First-principles data

compound; space group; functional; calculated excess of the least direct gap over the band gap in TASK [eV]
monoclinic Ga₂S₃; Cc; TASK; 0.00
ZnBe₃Te₄; P4̄3m; TASK; 0.00